[PBEsol] Zr8Pt4Zn3Hg (space group Immm): unit cell volume (32 atoms) = 579.5 Å³
[vdW-DF-C09] Ir-Pt compound Ir3Pt5 (space group P4/mmm): unit cell volume (Z = 1) = 118.4 Å³
[PET-OMAD-S (machine-learned potential)] Sr-Ag-Zn compound Sr3Ag2Zn (space group P2/m): unit cell volume (6 atoms) = 169.3 Å³
[r2SCAN+D3(BJ)] SiS2 (space group I4/mcm): unit cell volume (Z = 4) = 311.5 Å³, volume per atom = 25.96 Å³
[optB88-vdW] chalcopyrite CdSiP2: unit cell volume = 345.6 Å³, number of formula units Z = 4
[rVV10] ErAu (space group Pm-3m): unit cell volume = 46.26 Å³, number of atoms in the cell = 2
[PBEsol] indium sulfide (In4S3) (space group R-3m): unit cell volume (hexagonal axes, Z = 3) = 483.0 Å³
[PBEsol] sodium zinc arsenide (NaZnAs) (space group P6_3/mmc): unit cell volume = 129.0 Å³, number of atoms in the cell = 6, volume per atom = 21.50 Å³
[r2SCAN] Pa-Pt-Zn compound PaPtZn (space group P6_3/mmc): unit cell volume (Z = 2) = 113.9 Å³
[r2SCAN] Lu2CN2O2 (space group P63/mmc): unit cell volume = 183.2 Å³, number of atoms in the cell = 14
[rev-vdW-DF2] BiSb3S6 (space group Cm): unit cell volume = 498.1 Å³, number of formula units Z = 2, volume per atom = 24.91 Å³
[PET-OMAD-S (machine-learned potential)] indium aluminum oxide (InAlO3) (space group R3c): unit cell volume (hexagonal axes) = 306.5 Å³, number of formula units Z = 6
[AM05] ScAgSe2 (space group P-3m1): unit cell volume (4 atoms) = 84.88 Å³
[r2SCAN] titanium molybdenum carbide (TiMoC) (space group I-4m2): unit cell volume (Z = 4) = 155.4 Å³, volume per atom = 12.95 Å³
[r2SCAN] Cu-In compound Cu2In (space group I4/mmm): unit cell volume = 88.42 Å³, number of atoms in the cell = 6, volume per atom = 14.74 Å³
[PBEsol] Al2Ga2PAs2Sb (space group P1): unit cell volume = 187.9 Å³, number of formula units Z = 1, volume per atom = 23.49 Å³